- K₂Ga₂As₂O₇ [No. 164]: a learned potential, harmonic, on a structure that the potential relaxed and DFT didn't edge ratio ν_high/ν_low of the lowest-lying vibrational band gap predicted by an ML potential (1 for a gapless spectrum) 1.35, vibrational zero-point energy calculated with a machine learning force field 62.6 meV atom⁻¹, vibrational entropy at 298 K from a machine-learning potential 324 J/(mol K)
- BaCu [No. 194], element: Ba: PET-MAD, harmonic (on a structure that the potential relaxed and DFT didn't) edge ratio ν_high/ν_low of the lowest-lying vibrational band gap predicted by an ML potential (1 for a gapless spectrum) 1, vibrational zero-point energy calculated with a machine learning force field 16.4 meV atom⁻¹, vibrational entropy at 298 K from a machine-learning potential 97.0 J/(mol K), harmonic heat capacity at 298 K by a learned potential 49.0 J/(mol K), Ba-projected average phonon frequency ⟨ω⟩ (ML potential) 70 cm⁻¹
- LiCd2BrCl4 [R3m]: a learned potential, harmonic, on a structure that the potential relaxed and DFT didn't edge ratio ν_high/ν_low of the lowest-lying vibrational band gap predicted by an ML potential (1 for a gapless spectrum) 1.36, vibrational zero-point energy calculated with a machine learning force field 29.8 meV atom⁻¹, vibrational entropy at 298 K from a machine-learning potential 304.0 J/(mol K)
- Li₃NiNCl [No. 44]: PET-OMat, harmonic (on a structure that the potential relaxed and DFT didn't) edge ratio ν_high/ν_low of the lowest-lying vibrational band gap predicted by an ML potential (1 for a gapless spectrum) 1.48, vibrational zero-point energy calculated with a machine learning force field 58.0 meV atom⁻¹, vibrational entropy at 298 K from a machine-learning potential 138.0 J/(mol K), harmonic heat capacity at 298 K by a learned potential 121.2 J/(mol K)